With r²SCAN, we obtain for K3VO10S2 in P21 (remark: signs depend on the cell's orientation) a piezoelectric strain coefficient d34 of -0.7 pC/N and a piezoelectric strain coefficient d36 of -8.7 pC/N.
Calculations on TaRhGe in F-43m with r²SCAN (remark: signs depend on the cell's orientation) yield a piezoelectric strain coefficient d14 of 0.3 pC/N.
Calculations on La4O4Se2S in Amm2 with r²SCAN (remark: signs depend on the cell's orientation) yield a piezoelectric strain coefficient d15 of 73.6 pC/N, a piezoelectric strain coefficient d24 of -1.1 pC/N, a piezoelectric strain coefficient d31 of 1.6 pC/N, a piezoelectric strain coefficient d32 of -1.0 pC/N and a piezoelectric strain coefficient d33 of 0.4 pC/N.
Calculations on AgIn4GaSe8 in P-42m with r2SCAN+rVV10 and r2SCAN (remark: signs depend on the cell's orientation) yield a piezoelectric strain coefficient d14 of -12.2 pC/N and a piezoelectric strain coefficient d36 of -11.5 pC/N.
Calculations on CdCu2GeSe3S in Cm with r²SCAN (remark: signs depend on the cell's orientation) yield a piezoelectric strain coefficient d31 of -0.7 pC/N, a piezoelectric strain coefficient d32 of 1.1 pC/N, a piezoelectric strain coefficient d33 of 0.5 pC/N and a piezoelectric strain coefficient d35 of -0.1 pC/N.
With r²SCAN, we obtain for VCu3Te2S2 in Cmm2 (remark: signs depend on the cell's orientation) a piezoelectric strain coefficient d15 of 6.9 pC/N, a piezoelectric strain coefficient d24 of -9.2 pC/N, a piezoelectric strain coefficient d31 of -0.1 pC/N, a piezoelectric strain coefficient d32 of -2.7 pC/N and a piezoelectric strain coefficient d33 of 0.9 pC/N.
With r2SCAN+rVV10 and r2SCAN, we obtain for NbAg3Te2S2 in Cmm2 (remark: signs depend on the cell's orientation) a piezoelectric strain coefficient d15 of 11.1 pC/N, a piezoelectric strain coefficient d24 of -12.3 pC/N, a piezoelectric strain coefficient d31 of 0.7 pC/N, a piezoelectric strain coefficient d32 of -2.1 pC/N and a piezoelectric strain coefficient d33 of -0.3 pC/N.
With r²SCAN, we obtain for TiSnO4 in Cm (remark: signs depend on the cell's orientation) a piezoelectric strain coefficient d31 of 2.0 pC/N, a piezoelectric strain coefficient d32 of -2.1 pC/N, a piezoelectric strain coefficient d33 of 3.9 pC/N and a piezoelectric strain coefficient d35 of -2.8 pC/N.
Calculations on SnRh2MgO6 in R3 with r²SCAN (remark: signs depend on the cell's orientation) yield a piezoelectric strain coefficient d11 of -0.2 pC/N, a piezoelectric strain coefficient d14 of -0.2 pC/N, a piezoelectric strain coefficient d15 of -2.7 pC/N, a piezoelectric strain coefficient d22 of -1.3 pC/N, a piezoelectric strain coefficient d31 of -1.8 pC/N and a piezoelectric strain coefficient d33 of 3.7 pC/N.
Calculations on GaMg2AgS4 in I-42m with r²SCAN (remark: signs depend on the cell's orientation) yield a piezoelectric strain coefficient d14 of -8.9 pC/N and a piezoelectric strain coefficient d36 of -6.9 pC/N.